Simulation summary

* Al₃PtTa₂ (R-3m): DFT-HSE06 unit-cell volume (hexagonal axes, 18 atoms) 277.5 Å³, volume per atom 15.42 Å³
* Si₃GeSn₂ (Imm2): PET-OMAD-S (machine-learned potential) unit-cell volume 296.8 Å³, number of atoms in the cell 12
* Ga₄NPAs₂ (I-42m): GFN1-xTB (tight binding) unit-cell volume 654.6 Å³, number of atoms in the cell 32
* Ge₂Sb₂O (Cmc2₁): DFT (LDA) (remark: doubtful: it relaxed to a cell whose proportions differ from the given one's by over 8%) unit-cell volume (Z = 4) 456.6 Å³
* ThInTe (P4/nmm): DFT-PBEsol unit-cell volume (6 atoms) 170.6 Å³
* ZrPbNAs (P3m1): rev-vdW-DF2 unit-cell volume (Z = 1) 89.36 Å³
* ZnPd₂Pt₅ (I4/mmm): DFT-r2SCAN unit-cell volume (16 atoms) 239.3 Å³
* C40 TiSi₂: r2SCAN+D3(BJ) unit-cell volume 123.4 Å³, number of formula units Z 3